Simulation summary

| Compound | Space group | Functional | Minimum electron effective mass m*$_e$,min over all directions [m₀] | Electron effective mass along the heaviest direction [m₀] | Electron effective mass m$_n$* (density of states) [m₀] | Effective density of states for electrons at room temperature [cm⁻³] | Hole effective mass [m₀] | Smallest principal hole effective mass [m₀] |
|---|---|---|---|---|---|---|---|---|
| Cr$_2$S$_4$Ti | C2/m, no. 12 | HSE06 | 0.64 | 1.4 | 2.1 | 7.9e+19 | 0.94 | 0.58 |